Within r²SCAN, Zr6C3O2 in C2/m is found to have a resistivity rise at 300 K of 0.44 % per K, a resistivity at 77 K of 2.4 μΩ cm, a resistivity of 8nm wire along best of three axes at 300 K of 40 μΩ cm, a current weighted mean free path at 300 K of 7.4 nm, a Drude lifetime at 300 K of 13 fs and an electronic thermal conductivity by Wiedemann Franz at 300 K of 24 W/(m K).